Calculated properties

MgCdSn2P2As2 [P1], +3% uniaxial strain along [100], other dimensions held
functional: hybrid DFT (HSE06)
average nearest-neighbor distance ⟨d$_{NN}$⟩: 2.576 Å
shortest Cd nearest-neighbour distance: 2.609 Å
maximum distance from Cd to its first-shell neighbors: 2.702 Å

rhombohedral Cd$_{2}$Zn$_{3}$STe$_{4}$ [No. 160], shear strain of +2.25% between the [1$\bar{1}$00] and [11$\bar{2}$0] directions
functional: hybrid DFT (HSE06)
average nearest-neighbor distance ⟨d$_{NN}$⟩: 2.600 Å
shortest Te nearest-neighbour distance: 2.638 Å
maximum distance from Te to its first-shell neighbors: 2.811 Å

Rb4PtAs2 [R-3m], (11-20) surface, 14.5 Å film
functional: DFT (r2SCAN)
average nearest-neighbor distance ⟨d$_{NN}$⟩: 2.975 Å
z$_{max}$ − z$_{min}$ of the slab's atomic positions: 11.77 Å
shortest interatomic distance: 2.322 Å

tetragonal manganese thiogallate [No. 82]
functional: hybrid DFT (HSE06)
remark: doubtful: two programs disagree under PBEsol
average nearest-neighbor distance ⟨d$_{NN}$⟩: 2.309 Å
shortest Ga nearest-neighbour distance: 2.285 Å
maximum distance from Ga to its first-shell neighbors: 2.291 Å

K2Li2SnTe4 [Fmm2], +3.6% biaxial strain in the (001) plane, other dimensions held
functional: DFT (r2SCAN)
average nearest-neighbor distance ⟨d$_{NN}$⟩: 3.005 Å
shortest Sn nearest-neighbour distance: 2.783 Å
maximum distance from Sn to its first-shell neighbors: 2.791 Å

tetragonal Sr$_{2}$ScTaO$_{6}$ [No. 123], lattice fixed to that of Ba$_{2}$ScTaO$_{6}$
functional: DFT-PBEsol
average nearest-neighbor distance ⟨d$_{NN}$⟩: 2.155 Å
Sr-site bond length averaged over the 12 nearest neighbours: 2.913 Å